Computed values

Formula & Symmetry & Case & Method & Calculated energy gap of a single layer in vacuum [eV] \\
\hline
InOI & #59 & orbitals: I In O & r2SCAN+rVV10 & 1.82 \\